Simulation summary

Pd3Co5 (Pmm2) / r²SCAN (remark: doubtful: it includes the strain energy of another functional's geometry) / ΔH_f 0.04 eV per atom
Ru2Nb (P63/mmc) / PET-OMat-S (machine-learned potential) / ΔH_f 0.07 eV per atom
Mn6CrGe6 (P6/mmm) / r²SCAN / ΔH_f -0.09 eV per atom
YNdCa2Li2F12 (P1) / r2SCAN0 / ΔH_f -4.19 eV per atom
MnTiMoCo (P4mm) / r²SCAN (remark: doubtful: it includes the strain energy of another functional's geometry) / ΔH_f -0.13 eV per atom
Ti3ScMg2S8 (R-3m) / r²SCAN / ΔH_f -1.70 eV per atom
ZnBe3Se4 (I-42m) / r²SCAN / ΔH_f -0.90 eV per atom
Ir5VTi2 (Pbam) / r²SCAN / ΔH_f -0.78 eV per atom
C16H14O4S (P-1) / r2SCAN+rVV10 / ΔH_f -0.21 eV per atom
Ta2WTe3S3 (Cm) / LDA (remark: doubtful: it includes the strain energy of another functional's geometry) / ΔH_f -0.67 eV per atom
1T-HfTe2 (P-3m1) / vdW-DF2 / ΔH_f -0.81 eV per atom
MoW3 (P2/m) / HSE (remark: doubtful: it includes the strain energy of another functional's geometry) / ΔH_f 0.01 eV per atom
CoYKBr6 (C2) / r2SCAN+U+rVV10 / ΔH_f -1.60 eV per atom
tetradymite-type Sb2Te2Se (R-3m) / rVV10 / ΔH_f -0.17 eV per atom
Ni7Pd5 (C2/m) / r²SCAN / ΔH_f 0.06 eV per atom
Zn8Au6Ge (R-3) / r²SCAN / ΔH_f -0.16 eV per atom